Simulation summary

An Ag-site vacancy (V(Ag)) in ordered AgTe0.5S1.5 (Cc) (4a site at x = 0.0, y = 0.28, z = 0.46, growth conditions giving the lowest defect formation energy) was studied in r2SCAN with HSE06 band edges (remark: further charges may be stable), where its formation energy with Fermi level at valence band top (charge +1) equals 0.75 eV and its formation energy with Fermi level at valence band top (charge -1) equals 1.34 eV.

Within r2SCAN with HSE06 band edges, interstitial Si (Si(i)) in TiSi2O6 (C2/c) (at the chemical potential limit most favorable to the defect) is found to have a formation energy with Fermi level at valence band top (charge +4) of -9.53 eV.

Within r2SCAN+rVV10 with HSE06 band edges, Ba on the Y site (Ba(Y)) in BaYCuTe3 (Cmcm) (at the chemical potential limit most favorable to the defect) is found to have a formation energy with Fermi level at valence band top (charge 0) of 1.42 eV and a formation energy with Fermi level at valence band top (charge -1) of 1.45 eV.

Within r2SCAN with HSE06 band edges, Al on Mg's site in orthorhombic MgSiN2 (Pna21) (in the growth that favours it most) is found to have a formation energy with Fermi level at valence band top (charge +1) of -2.66 eV.

A N-site vacancy (V(N)) in tungsten dinitride (Fd-3m) (reservoirs: phases into which the host would decompose) was studied in r2SCAN with HSE06 band edges, where its formation energy with Fermi level at valence band top (charge +1) equals 1.50 eV and its formation energy with Fermi level at valence band top (charge 0) equals 2.87 eV.

N substituting for O (N(O)) in Mg6SnO8 (Fm-3m) (24e position (0.24, 0, 0), grown under conditions most conducive to this defect) was studied in r2SCAN with HSE06 band edges (remark: The perfect crystal gains by a distortion that a defect or a carrier set off in another calculation, so it is probably unstable at 0 K, and these numbers are for the undistorted form), where its formation energy with Fermi level at valence band top (charge +1) equals 2.54 eV, its formation energy with Fermi level at valence band top (charge 0) equals 3.77 eV and its formation energy with Fermi level at valence band top (charge -1) equals 6.24 eV.

Within r2SCAN+rVV10 with HSE06 band edges, Ag on the Nb site (Ag(Nb)) in Ag3NbS4 (P-43m) (at the chemical potential limit most favorable to the defect) (remark: further charges may be stable) is found to have a formation energy with Fermi level at valence band top (charge +2) of 2.87 eV, a formation energy with Fermi level at valence band top (charge +1) of 2.88 eV, a formation energy with Fermi level at valence band top (charge 0) of 3.08 eV, a formation energy with Fermi level at valence band top (charge -1) of 3.87 eV, a formation energy with Fermi level at valence band top (charge -2) of 5.76 eV and a formation energy with Fermi level at valence band top (charge -3) of 8.00 eV.

As on Se's site in wurtzite ZnSe (P63mc) (in the growth that favours it most) was studied in r2SCAN with HSE06 band edges (remark: further charges may be stable), where its formation energy with Fermi level at valence band top (charge +3) equals 1.64 eV, its formation energy with Fermi level at valence band top (charge +1) equals 1.08 eV, its formation energy with Fermi level at valence band top (charge 0) equals 0.99 eV and its formation energy with Fermi level at valence band top (charge -1) equals 1.69 eV.

Fe substituting for Mg (Fe(Mg)) in ordered Mg0.75Zn0.25Se (P-43m) (at the chemical potential limit most favorable to the defect) was studied in r2SCAN+rVV10 with HSE06 band edges, where its formation energy with Fermi level at valence band top (charge +2) equals -0.20 eV, its formation energy with Fermi level at valence band top (charge +1) equals -0.88 eV, its formation energy with Fermi level at valence band top (charge 0) equals 0.35 eV and its formation energy with Fermi level at valence band top (charge -1) equals 3.56 eV.

Within r2SCAN with HSE06 band edges, As vacancy in GaAl2As3 (Cc) (site 4a at 0.37 0.42 0.12, in the growth that favours it most) (remark: further charges may be stable) is found to have a formation energy with Fermi level at valence band top (charge -3) of 7.95 eV.

Within r2SCAN with HSE06 band edges, O substituting for F (O(F)) in ZnAsF5 (C2/c) (Wyckoff position 8f (0.22, 0.42, 0.46), at the chemical potential limit most favorable to the defect) (remark: further charges may be stable) is found to have a formation energy with Fermi level at valence band top (charge +1) of -1.75 eV and a formation energy with Fermi level at valence band top (charge -1) of 3.25 eV.

Interstitial Bi (Bi(i)) in AgBi3O2(PO4)2 (P1) (reservoirs: phases into which the host would decompose) was studied in r2SCAN with HSE06 band edges (remark: further charges may be stable), where its formation energy with Fermi level at valence band top (charge +1) equals 2.78 eV.